First-principles data

crystal & symmetry & system & theory & result \\
\hline
chalcopyrite copper gallium diselenide & - & temperature: 300, doping: 20 & r²SCAN with spin-orbit coupling & maximum n-type power factor at 300 K (τ = 10 fs) 1.1 μW/(cm K²); (S²σ)_max for electron doping along the highest-PF axis (CRTA, τ = 10 fs, T = 300 K) 1.1 μW/(cm K²); p-type conductivity mass at 300 K and a doping level of 10²⁰ cm⁻³ 0.80 m₀; power factor S²σ at optimal hole doping at 300 K for a relaxation time of 10 fs 10.5 μW/(cm K²); best-axis power factor S²σ at optimal hole doping at 300 K for a relaxation time of 10 fs 11.5 μW/(cm K²) \\
tetragonal Zn4P2Se & I-4m2 & temperature: 300, doping: 18 & a relaxation time of 10 fs in r²SCAN with spin-orbit coupling & maximum n-type power factor at 300 K (τ = 10 fs) 1.8 μW/(cm K²); power factor S²σ at optimal hole doping at 300 K for a relaxation time of 10 fs 10.1 μW/(cm K²) \\